Calculated properties

| crystal | symmetry | case | functional | surface energy [J/m²] |
|---|---|---|---|---|
| Pt5GaP | P4/mmm | (001) surface | r²SCAN | 1.4 |